Calculated properties

| formula | symmetry | case | measured | theory | remark | mh* (harmonic average over directions) [mₑ] |
|---|---|---|---|---|---|---|
| antifluorite Rb2S | Fm-3m, no. 225 | 2 GPa | - | DFT-PBEsol | doubtful | 2.213 |
| sphalerite (ZnS) | - | - | hole mass = 0.59 m_e (zincblende, 300 K) | rSCAN | - | 0.398 |
| B2NP | P-4m2, no. 115 | - | - | DFT-PBEsol | doubtful: the gap is so narrow that the bands may be inverted | 0.245 |
| ScInN2 | R3m, no. 160 | - | - | DFT-PBE | - | 0.946 |